Simulation summary

TiNb4Be2Si (space group I4/mcm) was studied in r2SCAN, where its volume per atom equals 14.9 A^3/atom.
Within PBEsol, VPdSi (space group P4/nmm) is found to have a theoretical density of 7.295 g cm⁻³, an average nearest-neighbor distance ⟨dNN⟩ of 2.503 Å, a cell parameter a of 3.345 Å, a c-axis lattice parameter of 7.543 Å and a mean distance d_avg of the 9 nearest atoms from the V site of 2.580 Å.